First-principles data

rhombohedral NaF₂H (R3̄m); r2SCAN; volume of the conventional unit cell (hexagonal axes) 137.1 Å³; number of formula units Z 3
monoclinic C₁₀H₂₄As₂O₄ (C2/m); rVV10; volume of the unit cell (Z = 2) 763.1 Å³; volume per atom 9.539 Å³
rhombohedral GeSi₂C₂ (R3m); vdW-DF; cell volume V (hexagonal axes, Z = 6) 440.6 Å³
hexagonal PdCu₅ (P6̄m2); PBE; volume of the unit cell (6 atoms) 76.02 Å³
orthorhombic GaBSb₂ (Aem2); rev-vdW-DF2; volume of the conventional unit cell 348.4 Å³; number of formula units Z 4; volume per atom 21.77 Å³
cubic Nb₂Ru₆B (Fm3̄m); r²SCAN+D3(BJ)-ATM; unit cell volume (36 atoms) 490.5 Å³
Bi3GaO6 (R3); r²SCAN+rVV10; volume of the conventional unit cell (hexagonal axes, 30 atoms) 428.7 Å³
monoclinic Cs₂Bi₆O₃S₆Cl₂ (C2/m); r²SCAN+rVV10; unit cell volume 1883 Å³; number of formula units Z 4
CdSiO3 (Cm); SevenNet-0 (machine-learned potential); unit cell volume (20 atoms) 246.7 Å³; volume per atom 12.33 Å³
InGaPSb (P3m1); SevenNet-l3i5 (machine-learned potential); unit cell volume (4 atoms) 113.4 Å³
TiRu2Al (P4/mmm); r2SCAN; volume of the conventional unit cell (4 atoms) 55.40 Å³
tetragonal Sc₂AlN₃ (I4/mmm); SevenNet-l3i5 (machine-learned potential); unit-cell volume 127.9 Å³; number of atoms in the cell 12; volume per atom 10.66 Å³